Calculated properties

formula  symmetry  method  result
UAl₃ intermetallic  Pm3̄m  r²SCAN-L  unit cell volume (4 atoms) 80.88 Å³
K4Ca4AsP3  Pmm2  r²SCAN  conventional cell volume 382.8 Å³; number of formula units Z 1; volume per atom 31.90 Å³
Y₂Fe₂Si₂C  C2/m  PBEsol  cell volume 209.0 Å³; number of atoms in the cell 14
lutetium lanthanum scandium silicide LuLa₄Sc₃Si₄  C2/m  PBEsol  volume of the unit cell 592.9 Å³; number of formula units Z 2
AlB₃P₄  Imm2  GFN1-xTB (tight binding)  conventional cell volume 300.6 Å³; number of atoms in the cell 16
lanthanum yttrium copper oxide La₂YCu₃O₆  C2/m  MACE-MPA-0 (machine-learned potential)  unit cell volume 420.3 Å³; number of atoms in the cell 24
LiNbO3-type ZnTiO3  R3c  r²SCAN+rVV10  cell volume V (hexagonal axes, 30 atoms) 305.1 Å³
ZrPtGa₂ intermetallic  Cmcm  PBEsol  cell volume V 264.1 Å³; number of atoms in the cell 16